Computed values

When BaSr2In2O6 [I4/mmm] is calculated with r²SCAN, the Ba 5p orbital occupancy per atom is 5.9, the centroid of the occupied Ba 5p PDOS (E_VBM = 0) is -10.65 eV, the In 5s orbital occupancy per atom is 0.6, the centroid of the occupied In 5s PDOS (E_VBM = 0) is -5.04 eV, the In 5p orbital occupancy per atom is 0.8 and the centroid of the occupied In 5p PDOS (E_VBM = 0) is -2.80 eV. We ran r²SCAN on PrRhSn [P-62m] (remark: metallic, and in good metals electrons carry most of the heat) and found that its Pugh's ratio B/G is 3.05, its vl is 4.12 km s⁻¹, its transverse acoustic velocity is 1.97 km s⁻¹, its average sound velocity is 2.21 km s⁻¹, its θ_Debye is 233 K and its glass limit of κ_lat is 0.56 W/mK. When Tm2TiO5 [Cmcm] is calculated with HSE (remark: 4f levels left out), the computed minimum direct band gap is 4.99 eV and the computed Eg^SOC is 4.90 eV. We ran r²SCAN on Sc3Fe4P4 [Immm] and found that its bulk resistivity times mean free path along the axis where the product is largest is 25.3 ×10⁻¹⁶ Ω m².